ScSiTe3 (space group P-31m, trigonal), at 600 K by r2SCAN+rVV10 => median free path of the heat carriers 31 nm, median vg of heat-carrying phonons 1.9 km s⁻¹, median phonon lifetime (heat-carrying modes) 14 ps
AlCo2Sc (space group P4/mmm, tetragonal) by DFT (r2SCAN) => average volume per atom 13.3 Å3/atom
Sn3MgCa4 (space group I4/mcm, tetragonal) by DFT (r2SCAN) => crystallographic density Dx 3.93 g/cm³, energy above the convex hull of competing phases 13 meV atom⁻¹, cohesive energy Ec 3.18 eV atom⁻¹, density of states at the Fermi level 0.84 per eV per atom
CsGdZnSe3 (space group Cmcm) by r2SCAN+rVV10 => mean Gd spin magnetic moment including the spin polarization it induces 7 μB
Mn2SrC2 (space group I4/mmm, tetragonal) by DFT (r2SCAN) => bare intraband plasma frequency ħω_p 3.42 eV, unscreened plasma energy (minimum over polarisation directions) 1.12 eV, lowest-energy plasmon 8.18 eV, solar energy absorption of an opaque layer 58 %, visible light transmission (VLT) through a 10 nm film 44 %, width of the hyperbolic frequency range 0.17 eV
PrNbO4 (space group C2/c), holes by r2SCAN+SOC => thermopower at room temperature for a doping level of 1e+18 cm⁻³ 674 μV/K, thermopower at room temperature for a doping level of 1e+19 cm⁻³ 476 μV/K, thermopower at room temperature for a doping level of 1e+20 cm⁻³ 283 μV/K, thermopower at room temperature for a doping level of 1e+21 cm⁻³ 113 μV/K
Al2SnO5 (space group Cmcm) by DFT (r2SCAN) => electric field gradient (EFG) Vzz at aluminum nuclei 1.14 ×10²¹ V/m², EFG asymmetry parameter η at the Al site 0.28, unsigned quadrupole coupling constant (QCC) of Al 4.03 MHz, highest NQR transition frequency for Al 1.19 MHz, electric field gradient (EFG) Vzz at tin nuclei 3.46 ×10²¹ V/m², EFG asymmetry parameter η at the Sn site 0.60
Zn11NiSc (space group C2/m, monoclinic) by DFT (r2SCAN) => Sc 3d partial density of states at the Fermi level per eV per Sc atom 1.26, Ni 3d partial density of states at the Fermi level per eV per Ni atom 0.75, Zn 3d partial density of states at the Fermi level per eV per Zn atom 0.009